Simulation summary

DFT (r2SCAN) predicts that Ba3MgTaNbO9 (P3m1) has a unit cell volume (Z = 1) of 205.7 Å³.
r²SCAN+U gives CdNpTiO6 (P-31c) a unit cell volume (Z = 2) of 234.9 Å³.